Computed values

We ran r2SCAN+rVV10 on potassium arsenide (K4As3) (space group No. 63) and found that its cell volume is 900.5 Å³, its number of atoms in the cell is 28 and its volume per atom is 32.16 Å³.

When Zn3SeTe2 (space group No. 164) is calculated with PBEsol, the unit cell volume (Z = 1) is 127.2 Å³.

When MgGePBi (space group No. 160) is calculated with PET-OMAD-S (machine-learned potential), the unit cell volume (hexagonal axes) is 303.7 Å³, the number of atoms in the cell is 12 and the volume per atom is 25.31 Å³.

When the Al-Cu compound AlCu (space group No. 129) is calculated with PET-OMAD-S (machine-learned potential), the conventional cell volume (Z = 2) is 53.27 Å³.

We ran r2SCAN on Sc2SiGeO7 (space group No. 8) and found that its cell volume V (22 atoms) is 263.3 Å³.

We ran r2SCAN on the V-Cr-Cu compound VCr2Cu (space group No. 67) and found that its volume of the unit cell (16 atoms) is 202.7 Å³.

When magnesium cobalt fluoride (MgCoF6) (space group No. 163) is calculated with r2SCAN+U, the cell volume is 174.6 Å³, the number of atoms in the cell is 16 and the volume per atom is 10.91 Å³.

We ran r2SCAN on PbHg2TeSSe (space group P21) and found that its volume of the conventional unit cell is 381.2 Å³ and its number of atoms in the cell is 12.